{"formula": "Y4Pt3Ge4", "sg": "C2/m", "xc": "r²SCAN", "cell volume V (Z = 2) [Å³]": 435.6, "volume per atom [Å³]": 19.80}
{"formula": "NiFe", "sg": "Pmmn", "xc": "LDA", "volume of the unit cell (4 atoms) [Å³]": 41.55, "volume per atom [Å³]": 10.39}